compound & symmetry & method & remark & Drude plasma energy (mean over directions) [eV] & Drude plasma energy (along c) [eV] & resistivity times mean free path, ρλ (along c) [10⁻¹⁶ Ω m²] \\
\hline
Mg₂BaSi₂ & I4/mmm, no. 139 & DFT (PBEsol) & doubtful: two programs disagree under PBEsol & 2.481 & 2.321 & 41.00 \\